r²SCAN+D3(BJ)+SOC predicts that Sc3ZrCu2 in P4/mmm has an E_f of -0.19 eV atom⁻¹.
GGA-PBEsol gives Zr2Sn in I4/mmm a resistivity ρ at 300 K of 50.0 μΩ·cm.
r²SCAN gives VBaO3Cl in #62 a maximum phonon frequency of 1013 cm⁻¹, an ωLO,max at Γ of 1013 cm⁻¹, a centroid of the phonon DOS of 322 cm⁻¹, a Debye temperature ΘD based on the mean phonon frequency ⟨ω⟩ of 617 K, a largest frequency gap in the phonon band structure of 193 cm⁻¹ and a zero-point vibrational energy (ZPVE) of 59.8 meV atom⁻¹.
an optimally tuned hybrid (PBE-based) predicts that Al2ZnGeN4 in #121 has a tuned fraction of short-range exact exchange of 24.1 % and a mean-square spread of the Wannier orbital chosen for optimal tuning of 1.62 Å².
r²SCAN+rVV10 with HSE06 band edges predicts that an indium vacancy in In2Ag2Te3S in #5 (at the allowed chemical potentials that minimize its formation energy) (remark: further charges may be stable) has a formation energy at the VBM for charge state +1 of 1.82 eV, a formation energy at the VBM for charge state 0 of 2.00 eV, a formation energy at the VBM for charge state -1 of 2.16 eV, a formation energy at the VBM for charge state -2 of 3.15 eV and a formation energy at the VBM for charge state -3 of 3.96 eV.
r²SCAN predicts that Ga4SnO7 in Pmn21 has an ε∞ of 3.54, an ionic dielectric constant ε_ion of 4.95, a refractive index n of 1.88, a linear birefringence of 0.051, a reflectance in the transparent region below the gap of 0.094 and an electronic polarizability αe of 19.1 Å³ per formula unit.
r²SCAN+rVV10 predicts that rubidium beryllium chromium telluride (RbBeCrTe3) in #63 has a nearest-neighbour Be–Te distance of 2.44 Å, a nearest-neighbour Cr–Te distance of 2.77 Å and a nearest-neighbour Rb–Te distance of 3.65 Å.
r²SCAN+rVV10 shifted to the HSE06 gap gives cesium tantalum sulfide (CsTaS3) in #62 a calculated absorption onset relative to the band gap of 0.37 eV, a direct absorption edge (α = 10 μm⁻¹) of 2.72 eV, a linear absorption coefficient (direct transitions, 589 nm) of 0.030 per μm and an ideal solar conversion efficiency of a 0.5 micron thick PV cell without phonon-assisted absorption of 13.5 %.
r²SCAN+rVV10 gives a film of antifluorite lithium oxide (111) on hexagonal silver cobalt oxide (0001) a work of separation W_sep of 1.03 J/m^2, a shortest interfacial contact distance of 2.16 Å and an interfacial dipole shift of -2.87 eV.
r²SCAN shifted to the HSE06 gap gives KAgBe2F6 in C2/c a refractive index in the long-wavelength limit of 1.44, an ε∞ of 2.08, a 589 nm refractive index of 1.45, a long-wavelength Δn of 0.016, a birefringence value (Δn) at λ = 589 nm of 0.018 and an Abbe value of 89.
r²SCAN+rVV10 gives sodium indium gallium bromide (NaInGa2Br8) in #147 an E_f of -1.06 eV atom⁻¹.
r²SCAN+rVV10 predicts that hexagonal barium zirconium selenide in #194 has an ε2^inter(3 eV) of 5.2 and an ε2^inter(5 eV) of 7.5.
r²SCAN gives Ta3P5 in Cmcm (-1.5% biaxial strain in the (010) plane) a d_max from Ta to its first coordination shell of 2.556 Å and a strain component in the direction normal to (010) of 1.028 %.
GGA-PBEsol predicts that AlB2-type niobium diboride (biaxial ε∥ = +3.6%, (10-10) plane) has a calculated E_gap of 0.00 eV. As measured, unstrained NbB2 (AlB2 type, P6/mmm) has a band gap of 0 eV (a metal, no gap).
r²SCAN with HSE06's shift gives 36.1In2O3·51.7SnO2·12.2GeO2 glass (remark: a learned potential made the glass) a n (λ = 633 nm) of 2.067.
r²SCAN predicts that Zr2Fe3Sn in P63/mmc has a 4d-projected electron count per Zr site in the occupied bands of 3.1, an occupied Zr 4d band center relative to the Fermi level of -2.10 eV, a 3d-projected electron count per Fe site in the occupied bands of 6.8, an occupied Fe 3d band center relative to the Fermi level of -2.38 eV, a 5s-projected electron count per Sn site in the occupied bands of 1.3 and an occupied Sn 5s band center relative to the Fermi level of -8.53 eV.
r²SCAN+U shifted to the HSE06 gap gives thallium cadmium molybdenum fluoride (TlCdMoF7) in #63 a refractive index in the long-wavelength limit of 1.69, an ε∞ of 2.86, a 589 nm refractive index of 1.72, a long-wavelength Δn of 0.037, a birefringence value (Δn) at λ = 589 nm of 0.040 and an Abbe value of 38.
rev-vdW-DF2 predicts that nickel gallium selenide (NiGaSe2) in #122 (remark: the magnetic order is undecided) has a largest atom-resolved magnetic moment of 0.37 μ_B, a saturation magnetization of 0.07 T, a magnitude of the spin polarisation of the Fermi-level density of states of 14 % and an energy advantage of parallel spin alignment over the best alternative arrangement of 5 meV per magnetic atom.
r²SCAN predicts that the Nb-Fe-Ru-Zn compound NbFeRuZn in #119 has an average interband contribution to Im(ε) in the 800–2500 nm range of 50.
r²SCAN gives CdZn4O5 in I-4m2 (at 300 K) a median mean free path Λ of thermal energy carriers of 32 nm, a median group velocity vg of the heat carriers of 2.2 km/s and a median phonon lifetime (heat-carrying modes) of 15 ps.
r²SCAN+rVV10 predicts that CdInSbTe in R3m has an electron effective mass in the lightest direction of 0.04 m_e, a largest principal value of the conduction-band effective mass tensor of 0.06 m_e, a conduction-band density of states effective mass of 0.04 m_e, an energy separation to the next conduction band at the CBM of 0.93 eV, a closest approach in energy of the next band to the lowest conduction band in the vicinity of the CBM of 0.86 eV and a splitting between the spin-up and spin-down conduction band minima of 0.00 eV.
r²SCAN gives yttrium gallium sulfide (Y6Ga2S) in #14 a C46 of -0.3 GPa.
r²SCAN gives RuCuLaBaO6 in #82 a paramagnetic Curie temperature θp of -158 K.
M05 predicts that Al4ZnAs4S in #160 has a calculated smallest direct gap of 3.103 eV.